Q: What does r²SCAN+rVV10 give for KSbS3 (Pc, no. 7)?
A: The volume of the conventional unit cell (10 atoms) is 285.7 Å³ and the volume per atom is 28.57 Å³.

Task: estimate the BLYP result for Sn3Lu5 (P63/mcm, no. 193).
Answer: volume of the conventional unit cell 441.9 Å³ and number of atoms in the cell 16

Q: What does r²SCAN+rVV10 give for RuCr2S5 (Cc, no. 9)?
A: The volume of the conventional unit cell (Z = 4) is 521.0 Å³ and the volume per atom is 16.28 Å³.

Q: What does r2SCAN give for Rb5Tc2O6 (C2/c)?
A: The volume of the conventional unit cell (52 atoms) is 1104 Å³ and the volume per atom is 21.23 Å³.

Task: estimate the r2SCAN result for Zr6ON3 (R3, no. 146).
Answer: volume of the conventional unit cell (hexagonal axes, Z = 3) 433.6 Å³

Q: What does PET-OMAD-S (machine-learned potential) give for zinc-blende Sn0.5Ge0.5?
A: The volume of the conventional unit cell (8 atoms) is 228.1 Å³.

Task: estimate the PET-OMat-S (machine-learned potential) result for CsFeF6 (R-3).
Answer: volume of the conventional unit cell (hexagonal axes, 24 atoms) 448.7 Å³

Task: estimate the r2SCAN result for LiIrSn2 (Fm-3m).
Answer: volume of the conventional unit cell 280.5 Å³, number of atoms in the cell 16 and volume per atom 17.53 Å³

Q: What does r2SCAN give for La2ZrO5 (C2/c)?
A: The volume of the conventional unit cell is 490.9 Å³ and the number of atoms in the cell is 32.

Task: estimate the r2SCAN result for W2ZnCuO8 (P1, no. 1).
Answer: volume of the conventional unit cell 132.4 Å³ and number of formula units Z 1

Task: estimate the SOGGA result for W2Nb2CN3 (Pmm2, no. 25).
Answer: volume of the conventional unit cell (Z = 1) 83.23 Å³ and volume per atom 10.40 Å³

Q: What does PBEsol give for Hg2CdMgSeTe3 (Cm, no. 8)?
A: The volume of the conventional unit cell (16 atoms) is 521.2 Å³.

Task: estimate the r2SCAN result for cubic strontium germanate.
Answer: volume of the conventional unit cell (5 atoms) 55.00 Å³

Q: What does PBEsol give for HgY (Pm-3m, no. 221)?
A: The volume of the conventional unit cell (Z = 1) is 49.29 Å³.

Task: estimate the r2SCAN result for LiV3Co4Sb4 (I-42m).
Answer: volume of the conventional unit cell 381.4 Å³ and number of formula units Z 2

Q: What does r2SCAN give for AlGa2Mg2 (P4/mbm, no. 127)?
A: The volume of the conventional unit cell is 188.9 Å³ and the number of formula units Z is 2.

Task: estimate the PET-MAD-S 1.6 (machine-learned potential) result for VNbP2 (Imm2, no. 44).
Answer: volume of the conventional unit cell (Z = 2) 117.2 Å³

Task: estimate the r2SCAN result for RuGaCl6 (R-3).
Answer: volume of the conventional unit cell (hexagonal axes) 500.3 Å³, number of formula units Z 3 and volume per atom 20.85 Å³

Task: estimate the PBEsol result for Zn2Au2Cs2TeSe3 (Cm, no. 8).
Answer: volume of the conventional unit cell 587.8 Å³ and number of atoms in the cell 20

Q: What does r2SCAN give for AlIn3P2N2 (Cmm2, no. 35)?
A: The volume of the conventional unit cell is 299.2 Å³ and the number of formula units Z is 2.

Q: What does LDA give for BaSrHf2O6 (Pm)?
A: The volume of the conventional unit cell is 192.0 Å³, the number of formula units Z is 1 and the volume per atom is 19.20 Å³.

Task: estimate the r²SCANh result for K2NiF4-type rubidium tetrafluoromanganate(II).
Answer: volume of the conventional unit cell (14 atoms) 245.6 Å³

Task: estimate the r2SCAN result for In3Al2P2Sb3 (R3m).
Answer: volume of the conventional unit cell (hexagonal axes) 868.7 Å³, number of formula units Z 3 and volume per atom 28.96 Å³

Q: What does r²SCAN+rVV10 give for gallium(III) telluride (R-3c, no. 167)?
A: The volume of the conventional unit cell (hexagonal axes) is 824.7 Å³, the number of formula units Z is 6 and the volume per atom is 27.49 Å³.